tetragonal NdRh2Ge2 (I4/mmm) / DFT (r2SCAN) / interband ε2 (0.5 eV) 49 / interband ε2 (0.75 eV) 34 / interband ε2 (1 eV) 29 / interband ε2 (1.25 eV) 23 / interband ε2 (1.5 eV) 18 / interband ε2 (2 eV) 15
CuNi$_2$Te$_4$ (No. 227) / DFT (r2SCAN) / interband ε2 (3 eV) 7.2 / interband ε2 (5 eV) 7.8
YScAg (I4mm) / DFT (r2SCAN) / interband ε2 (3 eV) 6.4 / interband ε2 (5 eV) 3.9
LaAu$_2$Zn$_6$ (No. 123) / DFT (r2SCAN) / interband ε2 (0.5 eV) 44 / interband ε2 (0.75 eV) 45 / interband ε2 (1 eV) 36 / interband ε2 (1.25 eV) 30 / interband ε2 (1.5 eV) 23 / interband ε2 (2 eV) 34
V$_3$Ga (No. 123) / DFT (r2SCAN) / interband ε2 (0.5 eV) 53 / interband ε2 (0.75 eV) 41 / interband ε2 (1 eV) 35 / interband ε2 (1.25 eV) 33 / interband ε2 (1.5 eV) 32 / interband ε2 (2 eV) 28
ScCu$_6$Al (No. 200) / DFT (r2SCAN) / interband ε2 (3 eV) 16 / interband ε2 (5 eV) 8.1
Ag$_4$Au$_4$Al (No. 139) / DFT (r2SCAN) / interband ε2 (3 eV) 4.5 / interband ε2 (5 eV) 4.5
La2PtAu2 (C2/m) / DFT (r2SCAN) / interband ε2 (0.5 eV) 75 / interband ε2 (0.75 eV) 49 / interband ε2 (1 eV) 32 / interband ε2 (1.25 eV) 24 / interband ε2 (1.5 eV) 17 / interband ε2 (2 eV) 11
Co$_5$Al$_3$ (No. 65) / DFT (r2SCAN) / interband ε2 (0.5 eV) 39 / interband ε2 (0.75 eV) 16 / interband ε2 (1 eV) 20 / interband ε2 (1.25 eV) 33 / interband ε2 (1.5 eV) 30 / interband ε2 (2 eV) 13
NbWRh6 (P-6m2) / DFT (r2SCAN) / interband ε2 (3 eV) 37 / interband ε2 (5 eV) 10
Rh$_6$IrZn (No. 12) / DFT (r2SCAN) / interband ε2 (3 eV) 16 / interband ε2 (5 eV) 4.8
Zr$_9$TiIn$_2$ (No. 123) / DFT (r2SCAN) / interband ε2 (3 eV) 14 / interband ε2 (5 eV) 6.5
MgPtZn (No. 63) / DFT (r2SCAN) / interband ε2 (3 eV) 7.2 / interband ε2 (5 eV) 5.2
Ta$_3$V$_8$Al (No. 160) / DFT (r2SCAN) / interband ε2 (0.5 eV) 94 / interband ε2 (0.75 eV) 64 / interband ε2 (1 eV) 46 / interband ε2 (1.25 eV) 35 / interband ε2 (1.5 eV) 29 / interband ε2 (2 eV) 31
BiInS2 (P2) / r2SCAN+rVV10 / interband ε2 (0.5 eV) 2.3 / interband ε2 (0.75 eV) 3.5 / interband ε2 (1 eV) 26 / interband ε2 (1.25 eV) 12 / interband ε2 (1.5 eV) 6.0 / interband ε2 (2 eV) 4.9
Ca$_2$Au$_3$Zn$_2$ (No. 12) / DFT (r2SCAN) / interband ε2 (0.5 eV) 78 / interband ε2 (0.75 eV) 50 / interband ε2 (1 eV) 29 / interband ε2 (1.25 eV) 20 / interband ε2 (1.5 eV) 19 / interband ε2 (2 eV) 13
Nb$_5$Mo$_4$Zn (No. 123) / DFT (r2SCAN) / interband ε2 (3 eV) 21 / interband ε2 (5 eV) 18
PtBi$_5$ (No. 8) / r2SCAN+rVV10 / interband ε2 (0.5 eV) 90 / interband ε2 (0.75 eV) 84 / interband ε2 (1 eV) 67 / interband ε2 (1.25 eV) 53 / interband ε2 (1.5 eV) 42 / interband ε2 (2 eV) 33
YNb2Fe2 (I4/mmm) / DFT (r2SCAN) / interband ε2 (3 eV) 23 / interband ε2 (5 eV) 9.8
ZrTa$_6$C$_3$S$_6$ (No. 12) / DFT (r2SCAN) / interband ε2 (0.5 eV) 61 / interband ε2 (0.75 eV) 38 / interband ε2 (1 eV) 29 / interband ε2 (1.25 eV) 19 / interband ε2 (1.5 eV) 11 / interband ε2 (2 eV) 8.4
LiScTl$_2$ (No. 123) / DFT (r2SCAN) / interband ε2 (3 eV) 13 / interband ε2 (5 eV) 3.4
SrPtAuIn (No. 160) / DFT (r2SCAN) / interband ε2 (3 eV) 6.2 / interband ε2 (5 eV) 4.4
Ta$_2$V$_3$B$_6$ (No. 65) / DFT (r2SCAN) / interband ε2 (3 eV) 15 / interband ε2 (5 eV) 11
Ni$_4$Zn$_3$In (No. 166) / DFT (r2SCAN) / interband ε2 (3 eV) 4.9 / interband ε2 (5 eV) 6.2
Ga4Al5 (Cmmm) / DFT (r2SCAN) / interband ε2 (3 eV) 8.5 / interband ε2 (5 eV) 1.6
ScMgHf (No. 129) / DFT (r2SCAN) / interband ε2 (0.5 eV) 92 / interband ε2 (0.75 eV) 58 / interband ε2 (1 eV) 41 / interband ε2 (1.25 eV) 32 / interband ε2 (1.5 eV) 29 / interband ε2 (2 eV) 20
MnPt$_2$ (No. 63) / DFT (r2SCAN) / interband ε2 (3 eV) 16 / interband ε2 (5 eV) 5.8
Zr$_3$RhAl$_3$Ge$_2$ (No. 189) / DFT (r2SCAN) / interband ε2 (3 eV) 18 / interband ε2 (5 eV) 12
Ti2FeCu (Fm-3m) / DFT (r2SCAN) / interband ε2 (0.5 eV) 33 / interband ε2 (0.75 eV) 30 / interband ε2 (1 eV) 33 / interband ε2 (1.25 eV) 23 / interband ε2 (1.5 eV) 17 / interband ε2 (2 eV) 14
ThCr2Si2-type TlCo$_2$S$_2$ (No. 139) / DFT (r2SCAN) / interband ε2 (0.5 eV) 0.62 / interband ε2 (0.75 eV) 1.3 / interband ε2 (1 eV) 5.4 / interband ε2 (1.25 eV) 6.2 / interband ε2 (1.5 eV) 5.3 / interband ε2 (2 eV) 12
La$_2$SiTe (No. 166) / r2SCAN+rVV10 / interband ε2 (3 eV) 9.9 / interband ε2 (5 eV) 8.9
La$_3$Pd$_7$P$_4$ (No. 12) / DFT (r2SCAN) / interband ε2 (3 eV) 13 / interband ε2 (5 eV) 8.2